Crystal & Symmetry & Method & Result \\
\hline
TcIr2 & Cmcm & r2SCAN & unit cell volume 169.3 Å³; number of formula units Z 4 \\
monoclinic Ag2HgGeS2Se2 & C2, no. 5 & r2SCAN & volume of the conventional unit cell 394.4 Å³; number of atoms in the cell 16 \\
InSbTe2 & R-3m & r2SCAN+rVV10 & conventional cell volume (hexagonal axes, Z = 3) 376.0 Å³ \\
Ir2Co & C2/m & MACE-MPA-0 (machine-learned potential) & volume of the unit cell 160.9 Å³; number of atoms in the cell 12 \\